First-principles data

HSE06 gives the (101̄1) CdCl2-type NiI₂ surface (outermost layer I, subsurface Ni, from the bulk band edges) a surface electron affinity of 4.42 eV. HSEsol gives tetragonal GaZn₂CuTe₄ [I4̄2m, #121] a volume of 27.3 Å³/atom. When bulk Al2Au (Fm-3m) is measured, the band gap is 0 eV (a metal, no gap). GGA-PBEsol gives the (3 1 1) fluorite-type Al₂Au surface (film thickness 12.7 Å) a theoretical band gap of 0.00 eV. r2SCAN shifted to the HSE06 gap + SOC gives tetragonal Rb₂PoBr₆ [I4/m, #87] a refractive index at long wavelengths of 2.17, an electronic permittivity of 4.70, a refractive index at 589 nm of 2.46, a birefringence at long wavelengths of 0.018, a birefringence at 589 nm of 0.049 and an onset of direct absorption at 1 per μm of 2.61 eV. HSE06 predicts that Ga on Sr's site in SrGa2Ge2O8 [P21/c] has a transition level above valence band (+1/0) of 2.97 eV, a transition level below conduction band (+1/0) of 2.18 eV, a transition level above valence band (0/-1) of 3.30 eV and a transition level below conduction band (0/-1) of 1.84 eV. r²SCAN predicts that tetragonal Zr₃Se [P4₂/n, #86] has a states at the Fermi level per eV per atom of its element (Zr 4d) of 0.76 and a states at the Fermi level per eV per atom of its element (Se 4p) of 0.057. GW (G₀W₀@r2SCAN) gives chalcopyrite CuBSe2 [I-42d] a theoretical band gap of 2.10 eV. r2SCAN+rVV10 gives Ba3Sn2Bi2 [C2/m] an interband ε2 (0.5 eV) of 23, an interband ε2 (0.75 eV) of 31, an interband ε2 (1 eV) of 22, an interband ε2 (1.25 eV) of 18, an interband ε2 (1.5 eV) of 14 and an interband ε2 (2 eV) of 11. r2SCAN + SOC gives CsCl-type GaRh (remark: The undoped crystal's own electrons and holes change the coefficient by 10 μV/K or more up to 10²¹ per cm³ at 300 K, up to 10²¹ at 600 K and up to 10²¹ at 900 K, and the second set's often at heavier doping and lower temperature too. Those values, of which some even have their sign reversed, hang on the overlap, and on giving electrons and holes the same relaxation time. HSE06 gives these bands no gap) a undoped Seebeck coefficient (300 K) of -4 μV/K, a undoped Seebeck coefficient (600 K) of -9 μV/K and a undoped Seebeck coefficient (900 K) of -14 μV/K. r²SCAN gives TiCoB [P-62m] a quadrupole coupling size (Co) of 2.82 MHz and a highest NQR line (Co) of 0.562 MHz. PET-OMat-S (machine-learned potential) predicts that trigonal PbFe₂Ca₃O₉ [P3̄m1, #164] (remark: without LO-TO splitting) has a highest zone-center phonon of 683 cm-1. r2SCAN+rVV10 predicts that monoclinic OsNaRbCl₆ [C2, #5] has an energy above hull of 75 meV/atom, a cohesive energy of 3.40 eV/atom, a density of 3.17 g/cm³ and a formation energy with spin-orbit coupling of -1.366 eV/atom.